Simulation summary

We ran r²SCAN on the (101) surface of AgCuHgSiS4 in I-4 (ending in half a plane of Hg over S, from the bulk band edges) and found that its E$_{vac}$ − E$_{CBM}$ is 4.72 eV.